DFT results

| Crystal | Space group | Theory | Result |
|---|---|---|---|
| Sr4MnOsO8 | Cmmm, orthorhombic | PBE+U | cell volume (Z = 2) 400.7 Å³ |
| Mn5Rh4Pt | R-3m, rhombohedral | r2SCAN meta-GGA | cell volume V (hexagonal axes, Z = 3) 426.3 Å³ |
| L12 Pd3Pt | - | PET-OMat-S (machine-learned potential) | cell volume (4 atoms) 61.30 Å³ |
| Ca2ZnSi2O7 | P-42_1m, tetragonal | r2SCAN meta-GGA | unit cell volume 304.3 Å³; number of formula units Z 2 |